Simulation summary

Within r²SCAN, Ac$_{3}$Ir [R3m] is found to have a density of 8.90 g/cm³ and an E$_{coh}$ per atom of 4.85 eV/atom.
Within r²SCAN, ScMgRh$_{4}$Tl$_{2}$ [P4/mmm] is found to have a cell volume per atom of 16.4 Å^3/atom.